Calculated properties

At the r2SCAN+U level, olivine-type nickel(III) phosphate (for T = 300 K) shows a lattice thermal conductivity of 7.3 W m-1 K-1, a κL (isotopically pure) of 7.3 W m-1 K-1, a κL at 100 nm grain size of 4.9 W m-1 K-1, a lattice component of thermal diffusivity of 2.8 mm²/s, an isochoric volumetric heat capacity of 2.65 MJ/(m³ K) and an anharmonic linewidth/frequency (heat-capacity-weighted, %) of 1.9.